Q: What does HSE06 hybrid DFT give for MnBa2O4 (I4/mmm)?
A: The largest local spin magnetic moment μ_spin is 2.942 μ_B.

Task: estimate the r2SCAN+rVV10 result for P6/mmm NdGa2(10-11) on I-42d ZnCN2(100).
Answer: smallest cross-interface atomic separation 2.34 Å and interfacial dipole shift 0.842 eV

Task: estimate the r2SCAN+rVV10 with HSE06 band edges result for Im-3m Li(110) on Fm-3m CaF2(111) (remark: this method failed a lab check: a barrier's change between two metals on one substrate).
Answer: electron Schottky barrier 1.47 eV and hole Schottky barrier 8.02 eV

Task: estimate the r2SCAN+D3(BJ)-ATM result for cesium bisulfide (P21/m) (in the CsHSe lattice).
Answer: lowest zone-center optical phonon frequency (negative if imaginary) 28.38 cm^-1, ε∞ (isotropic average) 2.598 and mean long-wavelength refractive index 1.612

Task: estimate the r2SCAN meta-GGA result for FeCoP (Pnma).
Answer: average linear thermal expansion coefficient at 300 K 14.5 ×10⁻⁶ K⁻¹, mean linear CTE at 300 K (full QHA) 17.4 ×10⁻⁶ K⁻¹, electronic contribution to the thermal expansion coefficient 0.4 ×10⁻⁶ K⁻¹, Gruneisen constant at 300 K 2.13, thermal pressure slope αV·KT at 300 K 7.1 MPa/K and relative volume increase due to zero-point motion 0.81 % of volume

Q: What does HSE06 hybrid DFT give for MoRb2O2S2 (C2/c)?
A: The lowest zone-center optical phonon frequency (negative if imaginary) is 34.06 cm^-1.

Task: estimate the r2SCAN meta-GGA result for V2Ba2OSe2F2 (I4/mmm).
Answer: ⟨q_Bader⟩(Ba) 1.58 e, ⟨q_Bader⟩(V) 1.30 e, ⟨q_Bader⟩(O) -1.43 e, ⟨q_Bader⟩(Se) -1.31 e and ⟨q_Bader⟩(F) -0.85 e

Task: estimate the r2SCAN meta-GGA result for a Si-for-As substitution (Si_As) in Bi2Hf4SbAs (P-3m1) (site fraction 1/4).
Answer: near-Fermi-level density of states (DOS, window half-width ≈ 0.4 eV) 0.346 states/eV per atom

Q: What does r2SCAN meta-GGA give for chalcopyrite zinc silicon nitride?
A: The Raman shift of the strongest line is 659 cm^-1, the percentage share of the strongest Raman line in the spectrum's area is 31, the Raman efficiency (strongest line) is 5.8 ×10⁻⁹ per cm per sr, the differential Raman cross section per unit volume summed over all lines is 18 ×10⁻⁹ per cm per sr and the mean ε∞ is 4.85.

Q: What does HSE06 hybrid DFT give for interstitial H in BiCuO2 (P21/m) (remark: further charges may be stable)?
A: The trap level Et − Ev (+/-) is 1.72 eV and the trap depth Ec − Et (+/-) is 0.11 eV.

Q: What does r2SCAN meta-GGA give for Zr2PaLi3Se6 (C2/m)?
A: The band center ε_4p − EF of occupied Se states is -3.98 eV.

Q: What does PBEsol+SOC give for the (10-10) surface of CoAgAl2 (P-3m1) (9.8 Å film)?
A: The net magnetic moment μ is 0.10 μ_B/atom.

Task: estimate the HSE06 with spin-orbit coupling result for HfZr2Sn4Sb2 (C2).
Answer: Eg(HSE06) − Eg(HSE06+SOC) 0.00 eV

Q: What does r2SCAN meta-GGA give for AlPdZrMg (F-43m)?
A: The near-Fermi-level density of states (DOS, window half-width ≈ 0.2 eV) is 0.422 states/eV per atom, the Fermi velocity averaged over the Fermi surface is 5.328 10⁵ m/s, the directionally averaged bare plasma frequency is 4.606 eV and the direction-averaged resistivity scaling figure of merit (ρ0λ) is 14.07 10⁻¹⁶ Ω m².

Task: estimate the r2SCAN+U result for VCrCa2O6 (P21/c).
Answer: average electron effective mass 1.20 m_0

Q: What does r2SCAN meta-GGA give for LaSi3 (P63/mmc)?
A: The colour parameter L* is 84, the a* value is -2, the color parameter b* is 4 and the C* (CIELAB color) is 4.